Zr5TiAl3 in P63/mcm, No. 193; DFT (r2SCAN); largest sphere-integrated spin magnetisation: 1.18 Bohr magnetons; min E(other magnetic orders) − min E(altermagnetic orders): -5.2 meV per magnetic atom
MnGa2Se3S in P1; DFT (r2SCAN); largest sphere-integrated spin magnetisation: 4.22 Bohr magnetons
Cu2MnSnSe3S in Cm, No. 8; DFT (r2SCAN); largest sphere-integrated spin magnetisation: 4.17 Bohr magnetons
MnFe(PO4)2 in Pmn21; r2SCAN+U; largest sphere-integrated spin magnetisation: 3.96 Bohr magnetons; mean spin splitting ⟨ΔEs⟩ of the filled bands (topmost 1 eV): 0.015 eV; average spin splitting in the lowest 1 eV of unoccupied states: 0.010 eV; min E(other magnetic orders) − min E(altermagnetic orders): 1.2 meV per magnetic atom
YMnW2O8 in P-1, No. 2; r2SCAN+U; largest sphere-integrated spin magnetisation: 4.14 Bohr magnetons
Mn3FeRh4 in Pmmm, No. 47; DFT (r2SCAN); largest sphere-integrated spin magnetisation: 3.92 Bohr magnetons
Tl2US3 in P21/m; r2SCAN+rVV10; largest sphere-integrated spin magnetisation: 1.86 Bohr magnetons
ZrNbMn2 in P4/mmm, No. 123; DFT (r2SCAN); largest sphere-integrated spin magnetisation: 3.56 Bohr magnetons; min E(other magnetic orders) − min E(altermagnetic orders): -312 meV per magnetic atom